Within DFT (PBEsol), Cd2Zn3S3Te2 (space group R3m) is found to have a volume of the conventional unit cell (hexagonal axes) of 742.9 Å³, a number of formula units Z of 3 and a volume per atom of 24.76 Å³.